| compound | method | remark | diffuson thermal conductivity (Allen-Feldman) at 300 K [W/(m·K)] | thermal diffusivity at 300 K [mm²/s] |
|---|---|---|---|---|
| non-crystalline InSnZnOx (In:Sn:Zn = 38:36:26) | r2SCAN+rVV10 | a learned potential made the glass; this method failed its lab check; its conductivities tend to be low | 0.792 | 0.314 |
| non-crystalline Ti0.42Te0.58Ox | r2SCAN+rVV10 | a learned potential made the glass; this method failed its lab check; its conductivities tend to be low | 0.657 | 0.297 |
| non-crystalline Ge0.44Se0.24Te0.24As0.08 | r2SCAN+rVV10 | a learned potential made the glass; this method failed its lab check; its conductivities tend to be low | 0.175 | 0.126 |
| non-crystalline hafnium scandium silicon oxynitride (Sc/(Hf+Sc+Si) = 0.33, Si/(Hf+Sc+Si) = 0.11, N/(N+O) = 0.5) | r2SCAN+rVV10 | a learned potential made the glass; this method failed its lab check; its conductivities tend to be low | 0.785 | 0.329 |